Crystal & Symmetry & System & Functional & Change in distance of the outermost Mn atoms from the slab midplane on relaxation [Å] & Change in distance of the outermost Ru atoms from the slab midplane on relaxation [Å] \\
\hline
MnRu6Si5 & Cmmm & (100) surface, ending in MnRu6Si5 over MnRu6Si5 & DFT-r2SCAN & 0.22 & -0.10 \\